Simulation summary

HSE06 run on lithium gadolinium chloride (LiGdCl4) [I41/a], (101) slab, Cl-terminated, with Li beneath, from the bulk band edges finished: surface ionization energy = 8.75 eV
r2SCAN run on YAg3Al2 intermetallic [Cmmm] finished: shear modulus = 52.2 GPa, Young's modulus = 133 GPa, Poisson ratio = 0.28, density = 6.81 g/cm³, hydrostatic bulk modulus = 98.9 GPa, universal anisotropy index = 0.09
r2SCAN run on Y4Cu2ZnAl intermetallic [R-3m] finished: resistivity times mean free path along worst axis = 18.9 ×10⁻¹⁶ Ω m²
r2SCAN+rVV10 run on CsAlS3 [Cc] finished: electron mass (at 8° from the normal to the ab plane) = 2.0 m_e, electron mass (along b) = 2.8 m_e, electron mass (at 8° from a) = 3.8 m_e
r2SCAN+U run on cobalt oxide (Co3O4) [Fd-3m], calculated at 300 K finished: frequency below which heat is carried in 100 nm grains (50%) = 144 cm-1, frequency below which heat is carried in 100 nm grains (90%) = 320 cm-1
r2SCAN with HSE06 band edges run on tantalum platinum selenide (Ta2Pt3Se8) [Pbam], tantalum self-interstitial, Δμ at the growth limit of lowest defect ΔH_f (remark: further charges may be stable) finished: formation energy with Fermi level at valence band top (charge +3) = 2.30 eV
r2SCAN run on β-NaFeO2-type ZnGeN2 finished: Frohlich mass (hole) = 1.6 m_e, Frohlich mass (electron) = 0.20 m_e
AM05 run on Pt2AgB [P21/m], (110) surface, 12.5 Å film (remark: doubtful: it includes the strain energy of another functional's geometry) finished: surface energy = 1.68 J/m2
r2SCAN+rVV10 with HSE06 band edges run on Pnma YScO3(001) on Pm-3m KZnF3(110) finished: valence offset (film less substrate) = 2.09 eV, conduction offset (film less substrate) = 2.01 eV
HSE06 run on Br1 Cs1 F6 [R-3m], under biaxial strain of +1.5% in the (11-20) plane finished: calculated band gap = 5.28 eV
r2SCAN+rVV10 run on zinc tin bismuth telluride (Zn4Sn5Bi6Te) [F-43m] finished: net magnetic moment = 0.00 μB/atom
r2SCAN+rVV10 with HSE06 band edges run on Fe2O3(0001) (R-3c) covered by ScB2(10-11) (P6/mmm) (remark: this method failed a lab check: a barrier's change between two metals on one substrate) finished: electron barrier = 0.93 eV, hole barrier = 2.51 eV